DFT results

r2SCAN with HSE06 band edges predicts that a N vacancy defect in MgGeN2 [No. 122] (in equilibrium with the competing phases the host would decompose into) has a ΔH_f (E_F = E_VBM + E_g/2) of 1.67 eV.

r2SCAN+U+rVV10 gives CdVI4 [No. 12] an energy above the hull (EAH) of 2 meV atom⁻¹, a density of 5.41 g/cc and an energy of formation including the spin-orbit interaction of -0.723 eV per atom.

r²SCAN predicts that SrCaSnN [No. 63] has a DOS at E_F with SOC of 0.16 per eV per atom.

r²SCAN gives CaAu4ZnGa2 [No. 166] an imaginary dielectric function ε_2 (interband only) at 0.5 eV of 65, an imaginary dielectric function ε_2 (interband only) at 0.75 eV of 60, an imaginary dielectric function ε_2 (interband only) at 1 eV of 40, an imaginary dielectric function ε_2 (interband only) at 1.25 eV of 31, an imaginary dielectric function ε_2 (interband only) at 1.5 eV of 22 and an imaginary dielectric function ε_2 (interband only) at 2 eV of 17.